Calculated properties

When melt-quenched amorphous SiMgOx (Si:Mg = 87:13) is calculated with r2SCAN+rVV10 (remark: a learned potential made the glass; the cells have voids; this method failed its lab check; its conductivities tend to be low), the thermal conductivity (Allen-Feldman, 300 K) is 0.910 W m⁻¹ K⁻¹ and the coefficient of thermal diffusivity at 300 K is 0.535 mm²/s. We ran r2SCAN+rVV10 on melt-quenched amorphous Sn0.56Mg0.23Zn0.16W0.05Ox (remark: a learned potential made the glass; this method failed its lab check; its conductivities tend to be low) and found that its thermal conductivity (Allen-Feldman, 300 K) is 0.789 W m⁻¹ K⁻¹ and its coefficient of thermal diffusivity at 300 K is 0.316 mm²/s. When melt-quenched amorphous Ge–As–Te (17 at.% Ge, 10 at.% As and 73 at.% Te) is calculated with r2SCAN+rVV10 (remark: a learned potential made the glass; this method failed its lab check; its conductivities tend to be low), the thermal conductivity (Allen-Feldman, 300 K) is 0.123 W m⁻¹ K⁻¹ and the coefficient of thermal diffusivity at 300 K is 0.107 mm²/s. We ran r2SCAN+rVV10 on amorphous Si51Ta31Hf18 oxide (remark: a learned potential made the glass; this method failed its lab check; its conductivities tend to be low) and found that its thermal conductivity (Allen-Feldman, 300 K) is 0.577 W m⁻¹ K⁻¹ and its coefficient of thermal diffusivity at 300 K is 0.306 mm²/s.